{"compound": "rhombohedral Mg1 O4 V2", "space_group": "R3m", "system": "Au at the Mg position (4-fold site), site fraction 1/4", "method": "PBEsol+DMFT", "largest persistent d-electron local moment in the paramagnet [Bohr magnetons]": 1.945, "max. d-shell μ_inst [Bohr magnetons]": 2.160}
{"compound": "rhombohedral Sb1 Se2", "space_group": "R-3m", "method": "r2SCAN+D3(BJ)", "formation enthalpy [eV per atom]": -0.2}
{"compound": "rhombohedral Ge1 In2 Mn1 O6", "space_group": "R3", "system": "Ga at the Mn position, site fraction 1/4", "method": "r2SCAN", "remark": "doubtful: the moment doesn't fit the electron count, so bands are partly filled on this k-mesh", "total spin magnetic moment of the cell [Bohr magnetons]": 15, "maximum atom-resolved spin moment [Bohr magnetons]": 4.290}
{"compound": "monoclinic Bi1 Br2 Ca4 P1", "space_group": "P2/m", "method": "r2SCAN+SOC", "atomic volume [Å3/atom]": 30}
{"compound": "tetragonal As1 Br1 Ca3 Cl2", "space_group": "P4/mmm", "method": "BEEF-vdW", "theoretical VBM–CBM gap [eV]": 1.9}
{"compound": "Mg2CuAlSe4", "space_group": "I-42m", "method": "SOGGA", "wavenumber of the lowest-lying optical phonon at the Brillouin zone centre (negative if imaginary) [1/cm]": 56.59}
{"compound": "Mg5PtAg4", "space_group": "P4/mmm", "method": "r2SCAN", "density of states at the Fermi level with spin-orbit coupling [per eV per atom]": 0.30}
{"compound": "tetragonal Co1 O6 Sb1 Sr2", "space_group": "I4/m", "system": "constrained to the Sr2CoBiO6 lattice", "method": "LDA", "magnetization M [μ_B/atom]": 0.3}
{"compound": "triclinic Cl8 Ge2 Rb1 V1", "space_group": "P-1", "method": "r2SCAN+U+rVV10 shifted to the HSE06 gap", "RI (long-wavelength limit)": 1.95, "electronic contribution to the dielectric constant": 3.79, "optical constant n at 589 nm": 2.03, "birefringence Δn at long wavelengths": 0.097, "birefringence at 589 nm": 0.165, "optical absorption edge at 1 μm⁻¹ (direct transitions only) [eV]": 2.60}
{"compound": "tetragonal Bi1 Lu1 Zr1", "space_group": "P4/nmm", "method": "PET-OMat-S (machine-learned potential)", "bulk modulus B0 [GPa]": 64}
{"compound": "Ag3As0.25P0.75O4", "space_group": "P-43n", "system": "randomly mixed alloy", "method": "HSE06", "remark": "The cell didn't keep the structure that is given, since the atoms of one kind of site moved 0.28 Å together, so its values are those of a distorted form", "theoretical direct band gap [eV]": 2.02}
{"compound": "Al5C3N (0001)/Ge (111), lattice match 2", "method": "r2SCAN+rVV10 with HSE06 band edges", "valence band offset ΔEv (positive if lower in Ge) [eV]": -1.73, "conduction band offset ΔEc (positive if lower in Ge) [eV]": -0.102}
{"compound": "triclinic Br6 I1 Li1 Na2", "space_group": "P1", "method": "r2SCAN+rVV10", "convex hull distance ΔE_hull [meV per atom]": 80, "cohesive energy Ec [eV per atom]": 2.43, "volumetric mass density [g/cm^3]": 3.52, "formation enthalpy with spin-orbit coupling [eV per atom]": -1.004}
{"compound": "Ca3Pt2Bi3", "space_group": "Cmcm", "system": "neutral Ca vacancy", "method": "r2SCAN", "total magnetic moment change ΔM upon vacancy formation [Bohr magnetons]": 0.00}
{"compound": "monoclinic Ga1 Mg4 Sn1", "space_group": "C2/m", "method": "r2SCAN", "free-carrier plasma energy without interband screening [eV]": 7.57, "lowest of the three principal unscreened plasma energies [eV]": 7.23, "ħω of the lowest plasmon [eV]": 12.49, "localised surface plasmon Q factor (−ε1/ε2) for 633 nm light": 0.44, "solar energy absorption of an opaque layer [%]": 20, "visible light transmission (VLT) through a 10 nm film [%]": 11}
{"compound": "Cr3FeCo4", "space_group": "I4/mmm", "method": "PET-OMat-S (machine-learned potential)", "atomic volume [Å3/atom]": 11}